DFT results

| Formula | Symmetry | Case | Method | Result |
|---|---|---|---|---|
| rubidium silver selenide (RbAgSe₄) | P2₁2₁2₁ | T = 300 K | r2SCAN+rVV10 | phonon frequency below which 50% of the heat is carried for a grain size of 100 nm 23 cm⁻¹; phonon frequency below which 90% of the heat is carried for a grain size of 100 nm 55 cm⁻¹ |
| potassium tantalum selenide (KTaSe₂) | P6₃/mmc | temperature: 300 | HSE06 | phonon thermal conductivity along c at 300 K from Boltzmann transport calculations with the HSE06 hybrid functional 2.72 W m-1 K-1 |